rhombohedral Ga₂Al₃P₃N₂ (R3m) / PBEsol / unit cell volume (hexagonal axes) 489.4 Å³ / number of formula units Z 3
cubic RuCoSi (F4̄3m) / PBEsol / unit cell volume 160.6 Å³ / number of formula units Z 4